Ag3Mo5 (space group C2/m, monoclinic) / r²SCAN / volume of the unit cell (Z = 2): 259.4 Å³
Cd2Se3Zn (space group Imm2, orthorhombic) / HSE06 / unit cell volume (12 atoms): 322.9 Å³
B4RuV (space group Pmmn, orthorhombic) / r²SCAN / unit cell volume (12 atoms): 104.6 Å³
BaCoLa2 (space group R-3m, rhombohedral) / vdW-DF-cx / unit cell volume (hexagonal axes, 12 atoms): 396.9 Å³
Al3PtTi2 (space group Cmmm, orthorhombic) / EAM (force field) (remark: doubtful: it relaxed to a cell whose proportions differ from the given one's by over 8%) / unit cell volume (Z = 2): 197.7 Å³ / volume per atom: 16.48 Å³
Ca3Sn (space group Pm-3m, cubic) / r²SCAN / volume of the conventional unit cell (4 atoms): 124.8 Å³
Be3CdTe4 (space group P-43m, cubic) / r²SCAN / cell volume (Z = 1): 205.1 Å³
Cl6CrPd (space group C2, monoclinic) / r²SCAN+U / volume of the conventional unit cell: 384.8 Å³ / number of atoms in the cell: 16 / volume per atom: 24.05 Å³
Li6S2Te (space group I4/mmm, tetragonal) / r²SCAN / unit cell volume (Z = 2): 319.3 Å³
AuCd3Sr4 (space group Pmm2, orthorhombic) / r²SCAN+rVV10 / cell volume V: 265.2 Å³ / number of atoms in the cell: 8
β-tellurium trioxide / OFR2 / unit cell volume (hexagonal axes): 277.5 Å³ / number of atoms in the cell: 24
Sb5Se (space group Imm2) / r²SCAN+rVV10 / volume of the conventional unit cell (Z = 2): 348.0 Å³
MgSc2Zr (space group P4/mmm, tetragonal) / HSE06 / conventional cell volume: 95.69 Å³ / number of atoms in the cell: 4
Au3Cu (space group Cmmm, orthorhombic) / r²SCAN / volume of the conventional unit cell (Z = 2): 129.9 Å³
tantalum nitride (space group Pm-3m, cubic) / r²SCAN+SOC / unit cell volume: 75.57 Å³ / number of atoms in the cell: 6
cubic Laves phase NdPt2 / MACE-MPA-0 (machine-learned potential) / cell volume V (24 atoms): 476.0 Å³